iron monosilicide (FeSi) [Pnma, No. 62], elements: metals by DFT-r2SCAN → ΔE for the lowest-energy site swap of two unlike atoms 2.37 eV
Fe$_{3}$InGe$_{2}$ [P6/mmm, No. 191] by DFT-r2SCAN → ΔE for the lowest-energy site swap of two unlike atoms 0.48 eV